Computed values

With r2SCAN+rVV10, we obtain for P4/nmm PbBrF(001) on Pn-3m Cu2O(110) a minimum atom–atom distance between film and substrate of 2.33 Å. With r2SCAN+rVV10, we obtain for Pm-3m YbPd(110) on P-3m1 La2O2Se(01-11) a minimum atom–atom distance between film and substrate of 2.26 Å and an interface dipole potential of 0.99 eV. Calculations on P3221 SiO2(10-10) on R-3 ZnPdF6(01-12) with r2SCAN+rVV10 yield a minimum atom–atom distance between film and substrate of 1.60 Å. Calculations on tetragonal SrNb4O6 (001) on a cubic GaP (110) substrate with r2SCAN+rVV10 yield a minimum atom–atom distance between film and substrate of 2.97 Å and an interface dipole potential of -2.65 eV. With r2SCAN+rVV10, we obtain for orthorhombic Nb2B3 (010) on a rhombohedral BaSiF6 (10-10) substrate a minimum atom–atom distance between film and substrate of 2.23 Å and an interface dipole potential of 1.19 eV. Calculations on tetragonal FeNi (100) on a zinc-blende ZnTe (110) substrate with r2SCAN+rVV10 yield a minimum atom–atom distance between film and substrate of 2.43 Å and an interface dipole potential of 0.13 eV. With r2SCAN+rVV10, we obtain for cubic PtAl (100) on an orthorhombic Ta3I7 (001) substrate a minimum atom–atom distance between film and substrate of 2.81 Å and an interface dipole potential of -0.13 eV. Calculations on cubic TiRu (110) on a cubic InP (110) substrate with r2SCAN+rVV10 yield a minimum atom–atom distance between film and substrate of 2.49 Å and an interface dipole potential of 0.58 eV. Calculations on hexagonal MgB2 (0001) on an ilmenite-type CaSnO3 (0001) substrate with r2SCAN+rVV10 yield a minimum atom–atom distance between film and substrate of 1.90 Å and an interface dipole potential of 2.57 eV. With r2SCAN+rVV10, we obtain for tetragonal ZrSiS (001) on a cubic CaS (100) substrate a minimum atom–atom distance between film and substrate of 3.08 Å and an interface dipole potential of 0.18 eV. Calculations on orthorhombic CaNb2O4 (100) on a cubic GaAs (110) substrate with r2SCAN+rVV10 yield a minimum atom–atom distance between film and substrate of 2.59 Å. With r2SCAN+rVV10, we obtain for cubic CoGa (111) on a monoclinic La2Si2O7 (001) substrate, coincidence cell 2 a minimum atom–atom distance between film and substrate of 1.87 Å and an interface dipole potential of 0.165 eV. With r2SCAN+rVV10, we obtain for cubic CoSi (111) on a hexagonal MoS2 (0001) substrate a minimum atom–atom distance between film and substrate of 2.21 Å and an interface dipole potential of -0.131 eV. Calculations on orthorhombic Y4C5 (010) on a trigonal CaMg2Bi2 (0001) substrate with r2SCAN+rVV10 yield a minimum atom–atom distance between film and substrate of 2.07 Å. With r2SCAN+rVV10, we obtain for Pm-3m PdCu3(100) on Fd-3m ZnGa2O4(100) a minimum atom–atom distance between film and substrate of 1.88 Å. With r2SCAN+rVV10, we obtain for Fm-3m Al(110) on Fm-3m Li2S(110), fit 4 a minimum atom–atom distance between film and substrate of 2.49 Å and an interface dipole potential of 1.31 eV.